RbBeVO4 [F-43m] was studied in DFT-r2SCAN, where its net magnetic moment equals 0.00 μB per formula unit.
Within DFT-r2SCAN, MgMn2 [P63/mmc] is found to have a total magnetic moment of 0.00 μB per formula unit.
SrSn2NiF8 [P2/m] was studied in DFT-PBEsol (remark: another spin order may be lower), where its magnetic moment equals 2.00 μB/formula unit.
FeCoF4 [Cmmm] was studied in SCAN (remark: another spin order may be lower), where its net moment m per formula unit equals 1.00 μ_B.
Cu2InBSe4 [I-4] was studied in DFT-HSE06, where its net moment equals 0.00 μB/formula unit.
ZrNbS6 [Pm] was studied in DFT-r2SCAN, where its net moment per formula unit equals 0.00 μB.
Y6RuSn2 [P-62m] was studied in DFT-r2SCAN, where its total magnetic moment equals 1.03 μB/formula unit.
Within DFT-HSE06, nickelous chloride [R-3m] is found to have a total magnetic moment per formula unit of 0.00 μB.
Within r²SCAN+rVV10, KHF2 [Pa-3] is found to have a magnetic moment per formula unit of 0.00 μB.
pyrochlore yttrium dititanate was studied in r²SCAN+rVV10, where its magnetic moment per formula unit equals 0.00 μB.
Within r²SCAN+rVV10, Y2Ge [P-62m] is found to have a magnetic moment per formula unit of 2.0 μB.
Within r²SCAN+rVV10, Rb2AcUS4 [P2/m] is found to have a total spin moment of 3.00 μB/formula unit.
Within DFT-PBE, lithium orthomolybdate [Pmn21] is found to have a magnetic moment of 0.00 μB/formula unit.
Within DFT-r2SCAN, PaPt3Ge [P4mm] (remark: the magnetic order is undecided) is found to have a magnetic moment of 0.24 μB/formula unit.
La4TaN5 [I4] was studied in DFT-r2SCAN, where its magnetic moment equals 0.00 μB per formula unit.
Within DFT-r2SCAN, Hf3Mn2Co [Pmmm] is found to have a magnetic moment of 2.0 μB per formula unit.